Calculated properties

rhombohedral chromium titanium telluride (CrTi3Te8) (R-3m)
functional: r²SCAN+rVV10
3d-projected electron count per Cr site in the occupied bands: 4.9
normalized first moment of the occupied Cr 3d projected density of states about EF: -2.03 eV
3d-projected electron count per Ti site in the occupied bands: 2.8
normalized first moment of the occupied Ti 3d projected density of states about EF: -2.23 eV
5s-projected electron count per Te site in the occupied bands: 1.8
normalized first moment of the occupied Te 5s projected density of states about EF: -10.97 eV

monoclinic As2MnTe4 (C2/m)
functional: r²SCAN+rVV10
5s-projected electron count per Te site in the occupied bands: 1.9
mean energy of the filled tellurium 5s states measured from the valence band edge: -11.18 eV
5p-projected electron count per Te site in the occupied bands: 4.3
mean energy of the filled tellurium 5p states measured from the valence band edge: -2.82 eV

Sc4HfAu5 (P4/mmm)
functional: DFT (r2SCAN)
3d-projected electron count per Sc site in the occupied bands: 1.9
normalized first moment of the occupied Sc 3d projected density of states about EF: -2.47 eV
5d-projected electron count per Hf site in the occupied bands: 3.1
normalized first moment of the occupied Hf 5d projected density of states about EF: -2.67 eV
5d-projected electron count per Au site in the occupied bands: 9.6
normalized first moment of the occupied Au 5d projected density of states about EF: -5.27 eV

monoclinic thallium strontium titanium bromide (TlSrTiBr6) (Cc)
functional: r²SCAN+U+rVV10
6s-projected electron count per Tl site in the occupied bands: 2.0
mean energy of the filled thallium 6s states measured from the valence band edge: -3.96 eV
6p-projected electron count per Tl site in the occupied bands: 0.8
3d-projected electron count per Ti site in the occupied bands: 2.4
mean energy of the filled titanium 3d states measured from the valence band edge: -2.10 eV
4p-projected electron count per Br site in the occupied bands: 5.5

Mg4Ir2In5 (P2/m)
functional: DFT (r2SCAN)
5d-projected electron count per Ir site in the occupied bands: 8.5
normalized first moment of the occupied Ir 5d projected density of states about EF: -2.30 eV
5s-projected electron count per In site in the occupied bands: 1.3
normalized first moment of the occupied In 5s projected density of states about EF: -5.38 eV
5p-projected electron count per In site in the occupied bands: 2.3
normalized first moment of the occupied In 5p projected density of states about EF: -3.19 eV

tetragonal YTiTaIr2 intermetallic (I-4m2)
functional: DFT (r2SCAN)
4d-projected electron count per Y site in the occupied bands: 1.9
normalized first moment of the occupied Y 4d projected density of states about EF: -2.38 eV
3d-projected electron count per Ti site in the occupied bands: 2.8
normalized first moment of the occupied Ti 3d projected density of states about EF: -2.34 eV
5d-projected electron count per Ta site in the occupied bands: 4.0
normalized first moment of the occupied Ta 5d projected density of states about EF: -2.83 eV

monoclinic Zr3MnGa3 intermetallic (C2/m)
functional: DFT (r2SCAN)
4d-projected electron count per Zr site in the occupied bands: 3.0
normalized first moment of the occupied Zr 4d projected density of states about EF: -1.56 eV
3d-projected electron count per Mn site in the occupied bands: 5.5
normalized first moment of the occupied Mn 3d projected density of states about EF: -2.87 eV
4s-projected electron count per Ga site in the occupied bands: 1.1
normalized first moment of the occupied Ga 4s projected density of states about EF: -6.68 eV

monoclinic thallium strontium niobium sulfide (TlSrNbS4) (P2_1/m)
functional: r²SCAN+rVV10
6s-projected electron count per Tl site in the occupied bands: 1.9
mean energy of the filled thallium 6s states measured from the valence band edge: -3.50 eV
6p-projected electron count per Tl site in the occupied bands: 0.8
4d-projected electron count per Nb site in the occupied bands: 3.9
3p-projected electron count per S site in the occupied bands: 4.7
mean energy of the filled sulfur 3p states measured from the valence band edge: -1.57 eV

triclinic C30H15IN9 (P1)
functional: r²SCAN+rVV10
2p-projected electron count per C site in the occupied bands: 2.6
mean energy of the filled carbon 2p states measured from the valence band edge: -5.84 eV
1s-projected electron count per H site in the occupied bands: 0.6
mean energy of the filled hydrogen 1s states measured from the valence band edge: -6.65 eV
2p-projected electron count per N site in the occupied bands: 3.4
mean energy of the filled nitrogen 2p states measured from the valence band edge: -4.39 eV

monoclinic barium iridium silicide (BaIr2Si9) (C2/c)
functional: DFT (r2SCAN)
5p-projected electron count per Ba site in the occupied bands: 5.9
mean energy of the filled barium 5p states measured from the valence band edge: -13.93 eV
5d-projected electron count per Ir site in the occupied bands: 8.1
mean energy of the filled iridium 5d states measured from the valence band edge: -3.81 eV
3p-projected electron count per Si site in the occupied bands: 2.8
mean energy of the filled silicon 3p states measured from the valence band edge: -4.23 eV

triclinic C12H12Cl2N2O3 (P-1)
functional: r²SCAN+rVV10
2p-projected electron count per N site in the occupied bands: 3.2
mean energy of the filled nitrogen 2p states measured from the valence band edge: -5.64 eV
3p-projected electron count per Cl site in the occupied bands: 5.1
mean energy of the filled chlorine 3p states measured from the valence band edge: -3.07 eV

orthorhombic gold gallium germanide (Au14GaGe) (Amm2)
functional: DFT (r2SCAN)
5d-projected electron count per Au site in the occupied bands: 9.7
normalized first moment of the occupied Au 5d projected density of states about EF: -4.37 eV
4s-projected electron count per Ga site in the occupied bands: 1.4
normalized first moment of the occupied Ga 4s projected density of states about EF: -6.26 eV
4p-projected electron count per Ga site in the occupied bands: 2.3
normalized first moment of the occupied Ga 4p projected density of states about EF: -4.55 eV

K2VI4Br2 (C2/m)
functional: r²SCAN+U+rVV10
3p-projected electron count per K site in the occupied bands: 6.0
mean energy of the filled potassium 3p states measured from the valence band edge: -13.16 eV
3d-projected electron count per V site in the occupied bands: 3.5
mean energy of the filled vanadium 3d states measured from the valence band edge: -2.43 eV
5p-projected electron count per I site in the occupied bands: 5.4
mean energy of the filled iodine 5p states measured from the valence band edge: -1.50 eV

Ti8CoCu3 (P4/mmm)
functional: DFT (r2SCAN)
3d-projected electron count per Ti site in the occupied bands: 3.0
normalized first moment of the occupied Ti 3d projected density of states about EF: -1.43 eV
3d-projected electron count per Co site in the occupied bands: 7.8
normalized first moment of the occupied Co 3d projected density of states about EF: -2.39 eV
3d-projected electron count per Cu site in the occupied bands: 9.7
normalized first moment of the occupied Cu 3d projected density of states about EF: -3.52 eV

orthorhombic magnesium iron germanide (Mg2Fe3Ge4) (Fmmm)
functional: DFT (r2SCAN)
3d-projected electron count per Fe site in the occupied bands: 6.9
normalized first moment of the occupied Fe 3d projected density of states about EF: -2.72 eV
4s-projected electron count per Ge site in the occupied bands: 1.6
normalized first moment of the occupied Ge 4s projected density of states about EF: -8.85 eV
4p-projected electron count per Ge site in the occupied bands: 3.1
normalized first moment of the occupied Ge 4p projected density of states about EF: -3.90 eV

tetragonal cesium calcium cadmium phosphide (Cs2CaCdP2) (P-4m2)
functional: r²SCAN+rVV10
5p-projected electron count per Cs site in the occupied bands: 5.9
mean energy of the filled cesium 5p states measured from the valence band edge: -9.20 eV
4d-projected electron count per Cd site in the occupied bands: 10
mean energy of the filled cadmium 4d states measured from the valence band edge: -7.98 eV
3p-projected electron count per P site in the occupied bands: 4.8
mean energy of the filled phosphorus 3p states measured from the valence band edge: -0.83 eV